Calculated properties

1. Pm-3m HoHg(110) on Fm-3m MgO(100), fit 2: r2SCAN+rVV10 (remark: this method failed a lab check: work of separation) ideal work of separation 0.904 J m-2
2. Zr6CoGa2 (P-62m), (11-20) surface, ending in Zr over 2 Zr and, on the other side, ending in 2 Zr over CoGa2: r2SCAN mean surface energy γ 1.68 J m-2, azimuthally averaged mean surface stress (tensile > 0) 1.1 N/m
3. Sn₂Sc₂O₇ (P2₁/c): HSE06 computed lowest direct bandgap 4.16 eV
4. Cu₂Sr₂O₅ (Pbam): r2SCAN reflectance at 450 nm 48 %, reflectance at 550 nm 48 %, reflectance at 633 nm 42 %, reflectance at 650 nm 41 %
5. AlIrMn₂ (110) surface (F-43m), 6.2 Å slab: LDA (remark: doubtful: it includes the strain energy of another functional's geometry) γ_surf 2.45 J m-2
6. rock-salt lead selenide (Fm-3m): r2SCAN fixed-lattice dE_CBM/dT at 300 K -0.04 meV/K, zero-point renormalization of the conduction band minimum at fixed lattice parameters -12 meV, CB edge energy shift ΔE_c at 300 K excluding lattice expansion -21 meV
7. CoZr₅Sb₃ (P6₃/mcm): r2SCAN mean Bader basin volume V_Bader of Zr 16.1 Å³, mean Bader basin volume V_Bader of Co 18.4 Å³, mean Bader basin volume V_Bader of Sb 29.2 Å³
8. Hf₂YF₁₁ (Ibam): r2SCAN mean Bader basin volume V_Bader of Y 11.9 Å³, mean Bader basin volume V_Bader of Hf 9.6 Å³, mean Bader basin volume V_Bader of F 14.4 Å³
9. C₆HF₅O (Cc), -1% uniaxial deformation along [100]: r2SCAN+D3(BJ)-ATM (remark: doubtful) harmonic mean of the directional hole effective masses 7.095 m_e
10. Ba₃Si₂B₆O₁₆ (P-1), P atom occupying a Si lattice site: r2SCAN with HSE06 band edges (remark: further charges may be stable) ε(-1/+1) − E_v 5.07 eV, E_c − ε(-1/+1) 2.30 eV
11. RuAsTe (P21/c), Sb on Te's site, in the growth that favours it most: r2SCAN with HSE06 band edges E_form at the VBM (q = 0) 0.89 eV, E_form at the VBM (q = -1) 0.93 eV
12. PdZr₆Ge₂ (P-62m): r2SCAN atomic volume 20.4 A^3/atom
13. GaV₃Hf₂ (R-3m): r2SCAN principal component of the electric field gradient at the hafnium site -12.1 ×10²¹ V/m², Hf-site field-gradient asymmetry parameter 0.05, magnitude of the Hf quadrupole coupling constant 988 MHz, highest-frequency Hf NQR line 212 MHz, principal component of the electric field gradient at the vanadium site 1.98 ×10²¹ V/m², V-site field-gradient asymmetry parameter 0.44
14. double perovskite CdSr₂TeO₆, conduction electrons: r2SCAN + spin-orbit coupling peak relaxation-time-normalized power factor at 600 K 7.5 ×10¹⁰ W/(m K² s), peak relaxation-time-normalized power factor at 900 K 13 ×10¹⁰ W/(m K² s)
15. TaPd5Cu2 (I4/mmm): r2SCAN volume-specific absorption cross-section σ_abs/V of a small sphere in H₂O (400–700 nm) 10 μm²/μm³, volume-specific absorption cross-section σ_abs/V of a small sphere in H₂O (700–1350 nm) 2.8 μm²/μm³
16. PaTl₂KS₄ (P2/m): r2SCAN+rVV10 shifted to the HSE06 gap computed optical absorption onset relative to E_g 0.83 eV, E_onset (direct absorption, α = 10/μm) 3.12 eV, direct optical absorption coefficient α at λ = 589 nm 0.043 per μm, ideal solar cell efficiency for a 0.5 μm thick absorber with direct absorption only 9.5 %
17. SrICl (001) surface (Pnma): r2SCAN+rVV10 surface ionization potential (IP) 7.12 eV
18. FeCoYO₅ (P2₁/c): r2SCAN+U m_e* (DOS) 12 m_e, effective density of states in the conduction band at 300 K 1e+21 cm^-3, separation between the lowest conduction band and the next one of the same spin 0.00 eV, hole effective mass 1.4 m_e, m*_DOS,h 2.0 m_e, N_v at 300 K 6.9e+19 cm^-3
19. AuK₃Se₂ (R-3c): HSE06 computed maximum gap around the Fermi energy 3.064 eV, computed HOMO-LUMO energy gap ΔE_HL 3.064 eV
20. Rb3As2Cl9 (P-3m1): r2SCAN+rVV10 magnetization M 0.00 Bohr magnetons per atom
21. VOF3 (Pm): r2SCAN+rVV10 m_e* 10.00 m_e
22. Ga₂BiSe₄ (P4/nnc): r2SCAN modulus of rigidity (G) 18 GPa, Young's modulus 43 GPa
23. δ′-LiAl3 (Pm-3m): r2SCAN second-highest principal plasma energy divided by the highest 1, α_sol (flat surface) 21 %, visible light transmittance of a film 10 nm thick 9 %, localized surface plasmon resonance quality factor −ε_1/ε_2 at 350 nm 2.14, reflectivity R(λ = 350 nm) 82 %, polarization-dependent reflectance difference (350 nm) 0 points
24. Pu₃ScRb₂O₁₂ (C2/m): r2SCAN+U computed lowest direct bandgap 1.26 eV, computed band-gap energy (incl. SOC) 0.92 eV